Within r2SCAN, the Y-Zn compound Y5Zn (C2/m) is found to have a volume scaling exponent of the magnetic moment of 1.90 and a bulk modulus B of 42.6 GPa. CoPt5 (Cmmm) was studied in r2SCAN, where its volume scaling exponent of the magnetic moment equals 0.73 and its bulk modulus B equals 250 GPa.